First-principles data

GeSi2N4 (R3m)
functional: GGA-PBEsol
unit-cell volume (hexagonal axes): 373.8 Å³
number of formula units Z: 6

Ag2Pb3Se4 (R-3m)
functional: r²SCAN+rVV10
unit-cell volume (hexagonal axes, Z = 6): 1422 Å³

ZnSn3 (P63/mmc)
functional: DFT-LDA
unit-cell volume: 187.2 Å³
number of atoms in the cell: 8

Sn3Se4 (C2/m)
functional: r²SCAN+rVV10
remark: doubtful
unit-cell volume: 370.2 Å³
number of formula units Z: 2
volume per atom: 26.44 Å³

Cu2MgO4 (I41/amd)
functional: r²SCAN
unit-cell volume: 314.7 Å³
number of formula units Z: 4

TaTi2Mo5 (I4/mmm)
functional: rMS-RPBEl
unit-cell volume (Z = 2): 254.5 Å³

LaNiBC (P4/nmm)
functional: r²SCAN
unit-cell volume (8 atoms): 110.9 Å³

Cs6Tl2Pb7 (P1)
functional: r²SCAN
unit-cell volume (15 atoms): 779.7 Å³

WOCl4 (I4)
functional: r²SCAN0
unit-cell volume (12 atoms): 306.6 Å³
volume per atom: 25.55 Å³

Mg4Pd7As6 (Im-3m)
functional: r²SCAN
unit-cell volume: 569.5 Å³
number of formula units Z: 2
volume per atom: 16.75 Å³

molybdenum dinitride (MoN2) (P63/mmc)
functional: GGA-PBE
unit-cell volume (Z = 2): 57.48 Å³
volume per atom: 9.580 Å³

K2Na2H4SeS3 (Cm)
functional: PET-OMat-S+D3(BJ) (machine-learned potential)
unit-cell volume: 480.2 Å³
number of atoms in the cell: 24
volume per atom: 20.01 Å³

zirconium silicate (ZrSiO4) (C2)
functional: GGA-PBE
unit-cell volume: 569.3 Å³
number of formula units Z: 4

Ta2TiMo9 (Immm)
functional: EAM (force field)
unit-cell volume (Z = 2): 385.7 Å³
volume per atom: 16.07 Å³

RbIn3 (I-4m2)
functional: PET-MAD-S 1.6 (machine-learned potential)
unit-cell volume: 819.6 Å³
number of formula units Z: 6

WTi3O8 (C222)
functional: MACE-MPA-0 (machine-learned potential)
unit-cell volume (Z = 2): 294.8 Å³
volume per atom: 12.28 Å³

Co2GaBiO6 (R3)
functional: GGA-PBEsol
remark: not the ground state
unit-cell volume (hexagonal axes, Z = 3): 314.3 Å³

B4 magnesium selenide
functional: GGA-PBEsol
unit-cell volume (4 atoms): 104.6 Å³

Ba2RuCdN (P4/mmm)
functional: GAM
unit-cell volume: 139.9 Å³
number of atoms in the cell: 5
volume per atom: 27.97 Å³

MgCd5Se6 (P3m1)
functional: PBE+D3(BJ)
unit-cell volume (Z = 1): 337.3 Å³

CuZr2N (R3m)
functional: r²SCAN
unit-cell volume (hexagonal axes, 12 atoms): 185.4 Å³

Ga6Bi (R-3m)
functional: r²SCAN
unit-cell volume (hexagonal axes, Z = 6): 1075 Å³
volume per atom: 25.60 Å³

K3BiPu2O9 (Cm)
functional: r²SCAN
unit-cell volume: 488.4 Å³
number of formula units Z: 2
volume per atom: 16.28 Å³

LiMnSe2 (P3m1)
functional: r²SCAN
unit-cell volume: 96.00 Å³
number of atoms in the cell: 4
volume per atom: 24.00 Å³

La2Rh4FeNiB2 (I4/mmm)
functional: GGA-PBEsol
unit-cell volume (20 atoms): 290.1 Å³

In3Ga2AlN6 (P3m1)
functional: PET-MAD-S 1.6+D3(BJ) (machine-learned potential)
unit-cell volume (12 atoms): 157.9 Å³

SrAg2Te2 (P-3m1)
functional: MS2
unit-cell volume: 142.2 Å³
number of formula units Z: 1

strontium orthosilicate (Sr2SiO4) (I4/mmm)
functional: rSCAN
unit-cell volume: 167.6 Å³
number of atoms in the cell: 14

TlInGe4Se6S4 (I-4)
functional: r²SCAN+rVV10
unit-cell volume: 1072 Å³
number of atoms in the cell: 32

Ta3Au2 (I4/mmm)
functional: WC
unit-cell volume (10 atoms): 173.4 Å³
volume per atom: 17.34 Å³

Ba2Bi2O5 (P21/c)
functional: GGA-PBEsol
unit-cell volume: 335.1 Å³
number of atoms in the cell: 18

Fr4MnCl6 (R-3c)
functional: r²SCAN+U
unit-cell volume (hexagonal axes): 2501 Å³
number of formula units Z: 6